Simulation summary

| Compound | Symmetry | Theory | Remark | Result |
|---|---|---|---|---|
| Ta2Fe | I4/mmm, #139 | DFT-r2SCAN | - | field gradient Vzz (Ta) 2.64 ×10²¹ V/m²; field gradient's asymmetry (Ta) 0.00; quadrupole coupling size (Ta) 203 MHz; highest NQR line (Ta) 43.4 MHz; field gradient Vzz (Fe) -3.39 ×10²¹ V/m²; field gradient's asymmetry (Fe) 0.00 |
| B8N2AsP3Sb2 | C2, #5 | DFT-r2SCAN | doubtful | hole mass (harmonic mean over directions) 0.459 m_e |
| CaRuSn4 | I4/mcm, #140 | DFT-r2SCAN | - | interband ε2 (0.5 eV) 51; interband ε2 (0.75 eV) 31; interband ε2 (1 eV) 29; interband ε2 (1.25 eV) 21; interband ε2 (1.5 eV) 19; interband ε2 (2 eV) 20 |
| SrCuAlSe3 | P21/m, #11 | DFT-r2SCAN | - | strongest infrared line 166 cm-1; strongest infrared line's intensity 749 km/mol; total infrared intensity 2083 km/mol; highest polar longitudinal frequency 348 cm-1 |